First-principles data

r2SCAN+rVV10 shifted to the HSE06 gap gives Bi2Sn6Se9 (space group Cmcm) a long-wavelength index of refraction of 5.25, a high-frequency dielectric constant of 27.5, an index of refraction at 589 nm of 4.42, a long-wavelength Δn of 1.015, a birefringence Δn at 589 nm of 0.811 and a direct absorption onset at α = 1 μm⁻¹ of 0.45 eV.
MACE-MPA-0 (machine-learned potential) predicts that monoclinic ordered Cd2Sn0.5Ge0.5O4 (space group C2/m) has a formation energy per atom of -1.45 eV atom⁻¹.
r2SCAN+rVV10 gives monoclinic Ag2Ba2Se2Te (space group C2/m) a calculated band gap E_g of 1.25 eV.
r2SCAN+rVV10 with HSE06 band edges predicts that a tellurium-on-germanium antisite in trigonal Ge3Se2Te (space group P3m1) (Wyckoff position 1b at (1/3, 2/3, 0.32)) (remark: further charges may be stable) has a ZPL (e⁻ capture at q = +2) of 0.37 eV, a relaxation energy E_rel (electron capture, initial charge +2) of 0.23 eV, a ⟨ħω⟩ (e⁻ capture, initial q = +2) of 11 meV, a lower-bound estimate of the Huang–Rhys parameter S for electron trapping in charge state +2 of 20.9 and a classical activation energy for non-radiative electron capture by a centre of charge +2 of 0.02 eV.
DFT-r2SCAN gives tetragonal Al4Ba2GaGe3 (space group P-4m2) a plasma frequency ω_p of 4.99 eV, a r.m.s. Fermi speed of 8.39 ×10⁵ m/s, a ρ_0λ product of 18.2 ×10⁻¹⁶ Ω m², a smallest intraband plasma frequency of 1.35 eV, a highest plasma frequency ω_p in any direction of 6.04 eV and a ρλ along the most favorable axis of 12.8 ×10⁻¹⁶ Ω m².
DFT-HSE06 gives YVH6 (space group C2/m) a calculated band gap E_g of 0.00 eV.
r2SCAN+rVV10 with HSE06 band edges predicts that aluminum substituting for tin in chalcopyrite cadmium tin arsenide (in the growth limit that most favours this defect) has a defect formation energy with E_F halfway between the VBM and CBM of 0.41 eV.
DFT-r2SCAN gives tetragonal CuGa2LaPt (space group P4/nmm) a DOS at the Fermi level (SOC included) of 0.59 per eV per atom.
r2SCAN+rVV10 predicts that monoclinic AuBr6Os (space group C2/m) has an average net Bader charge per Au atom of 0.45 e, an average net Bader charge per Os atom of 1.11 e and an average net Bader charge per Br atom of -0.26 e.
DFT-HSE06 predicts that 6H-rubidium nickel fluoride has a magnitude of the largest Ni magnetic moment within atomic spheres of 1.76 μ_B.
r2SCAN+rVV10 gives Sn3MoO6 (space group P-1) an average volume per atom of 14.6 Å³/atom.
DFT-r2SCAN predicts that monoclinic Cl6LiNa5 (space group C2/m) has a m*_DOS (electrons) of 0.42 m_e, an effective DOS N_c (T = 300 K) of 6.8e+18 per cm³, a CB1–CB2 separation of 1.67 eV, an effective mass of a hole (m*_h) of 3.0 m_e, a DOS effective mass m*_DOS (holes) of 6.5 m_e and an effective density of states for holes at T = 300 K of 4.2e+20 per cm³.
WC gives monoclinic ordered Cs0.2Rb0.2Li0.6Br (space group Cm) a v_t (polycrystal) of 1.476 km s⁻¹ and a Debye temperature derived from elastic moduli of 158.9 K.
DFT (LDA) gives monoclinic ordered Cs0.5Rb0.5AuTeSe2 (space group C2) a calculated band gap E_g of 0.95 eV.
DFT-r2SCAN predicts that tetragonal B3FeMo4 (space group I4/mcm) has a formation energy per atom of -0.39 eV atom⁻¹.
DFT-r2SCAN gives YTi2In4 (space group I4/mmm) an Y-site V_zz of 6.55 ×10²¹ V/m², an asymmetry parameter η of the Y EFG tensor of 0.00, a Ti-site V_zz of -2.40 ×10²¹ V/m², an asymmetry parameter η of the Ti EFG tensor of 0.00, a magnitude of e²qQ/h at the Ti site of 14.3 MHz and a highest Ti NQR frequency of 3.07 MHz.